DFT results

At the r²SCAN+rVV10 level, HgZrTe (P4/nmm) shows a unit cell volume (6 atoms) of 141.1 Å³ and a volume per atom of 23.52 Å³. According to r²SCAN+D3(BJ), VSnS2Se2 (P3m1) has a unit cell volume (6 atoms) of 131.9 Å³. According to PET-MAD-S 1.6 (machine-learned potential), BaMgNi5P2 (P4/mmm) has a cell volume V (9 atoms) of 140.0 Å³ and a volume per atom of 15.56 Å³. According to r2SCAN, lithium zinc silicate (C222$_{1}$, no. 20) has a unit-cell volume of 337.6 Å³ and a number of atoms in the cell of 32. According to PBEsol, PbMg2Cl6 (P-31m) has a volume of the unit cell (Z = 1) of 221.8 Å³. At the CHGNet 0.3.0 (machine-learned potential) level, fcc ruthenium shows a unit cell volume of 55.88 Å³ and a number of atoms in the cell of 4. According to PET-OMat-S (machine-learned potential), AlGe$_{3}$C$_{3}$N (Pm, no. 6) has a unit cell volume (Z = 1) of 95.36 Å³. At the GFN1-xTB (tight binding) level, InGa$_{2}$As$_{2}$P (Cm, no. 8) shows a cell volume (Z = 2) of 288.3 Å³. At the r²SCAN+rVV10 level, CuAlTeS (Cc, no. 9) shows a cell volume of 355.2 Å³, a number of formula units Z of 4 and a volume per atom of 22.20 Å³. According to PET-OMat-S+D3(BJ) (machine-learned potential), BaPdSe2 (Cmcm) has a cell volume V of 445.3 Å³ and a number of atoms in the cell of 16. According to PBEsol, KNa$_{2}$P (Fm$\bar{3}$m, no. 225) has a unit cell volume (16 atoms) of 367.5 Å³. According to PBEsol, FeAlGe (I4mm, no. 107) has a unit cell volume (6 atoms) of 77.17 Å³.